Calculated properties

AlB$_3$PAs$_3$ (Pm, no. 6)
functional: GFN1-xTB (tight binding)
volume of the unit cell (Z = 1): 119.0 Å³
volume per atom: 14.88 Å³

Fe$_4$TaTiGe$_2$ (P4/mmm, no. 123)
functional: DFT (r2SCAN)
conventional cell volume: 101.2 Å³
number of formula units Z: 1

SrPtCuGa2 (P4/nmm)
functional: PET-MAD-S 1.6 (machine-learned potential)
unit cell volume: 193.8 Å³
number of atoms in the cell: 10

Hf5ZrS3 (R3)
functional: DFT (r2SCAN)
unit cell volume (hexagonal axes): 525.8 Å³
number of atoms in the cell: 27

Sc$_3$B (Pnma, no. 62)
functional: DFT (r2SCAN)
unit cell volume (Z = 4): 304.5 Å³

calcite-type AlBO3 (R-3c)
functional: DFT (r2SCAN)
cell volume V (hexagonal axes, 30 atoms): 237.0 Å³

Sn$_2$Co$_3$Mn$_3$ (Amm2, no. 38)
functional: CHGNet 0.3.0 (machine-learned potential)
volume of the unit cell: 222.7 Å³
number of formula units Z: 2
volume per atom: 13.92 Å³

ZrIn$_2$Cl$_6$ (P$\bar{3}$1m, no. 162)
functional: DFT (LDA)
conventional cell volume (9 atoms): 256.3 Å³

ordered KLi$_2$P$_{0.5}$Sb$_{0.5}$ (Pmm2, no. 25)
functional: HISS
volume of the unit cell (8 atoms): 196.7 Å³
volume per atom: 24.59 Å³

Hg2MgSSe2 (P3m1)
functional: DFT (PBEsol)
unit cell volume: 320.8 Å³
number of atoms in the cell: 12

TiPdAgGa (F-43m)
functional: PET-MAD-S 1.6 (machine-learned potential)
conventional cell volume (16 atoms): 249.3 Å³

Al$_4$Ga$_2$P$_5$As (Cm, no. 8)
functional: DFT (PBEsol)
volume of the conventional unit cell (Z = 2): 498.0 Å³

NaCl-type lanthanum monotelluride
functional: BEEF-vdW
conventional cell volume (8 atoms): 277.5 Å³

MoSi$_5$C$_6$ (P3m1, no. 156)
functional: PET-OMAD-S (machine-learned potential)
volume of the unit cell (Z = 1): 128.6 Å³

half-Heusler NiLuSb (F$\bar{4}$3m, no. 216)
functional: DFT (r2SCAN)
unit cell volume: 241.2 Å³
number of atoms in the cell: 12

K4Fe3Cl12 (I4/m)
functional: r2SCAN+U+rVV10
cell volume V (Z = 2): 938.6 Å³

PdK$_2$Sb$_2$ (Cmcm, no. 63)
functional: DFT (r2SCAN)
cell volume V (Z = 4): 694.6 Å³
volume per atom: 34.73 Å³

TiNaF$_4$ (Cmmm, no. 65)
functional: DFT (r2SCAN)
unit-cell volume: 157.6 Å³
number of atoms in the cell: 12

Mo$_2$Ti$_2$C$_3$ (R3m, no. 160)
functional: MACE-MPA-0 (machine-learned potential)
unit-cell volume (hexagonal axes): 235.4 Å³
number of formula units Z: 3

dipotassium disulfide (P6$_3$/mmc, no. 194)
functional: DFT (r2SCAN)
unit cell volume (8 atoms): 240.6 Å³

InAlO3 (Cm)
functional: DFT (LDA)
cell volume: 215.4 Å³
number of formula units Z: 4
volume per atom: 10.77 Å³

Au$_2$ThRb$_2$Te$_4$ (C2/m, no. 12)
functional: PET-MAD-S 1.6 (machine-learned potential)
volume of the unit cell (Z = 2): 665.0 Å³
volume per atom: 36.95 Å³

NiMn$_2$Cr (Fm$\bar{3}$m, no. 225)
functional: DFT (r2SCAN)
remark: doubtful
unit cell volume: 223.9 Å³
number of formula units Z: 4

GaIrTiBa (F$\bar{4}$3m, no. 216)
functional: DFT (r2SCAN)
conventional cell volume: 312.0 Å³
number of atoms in the cell: 16